{"formula": "tetragonal SnBiSb2", "sg": "No. 123", "xc": "r2SCAN+rVV10", "colour parameter L*": 96, "CIELAB red-green coordinate a*": 0.00, "CIELAB b*": -1, "chroma in the CIE L*a*b* colour space": 1}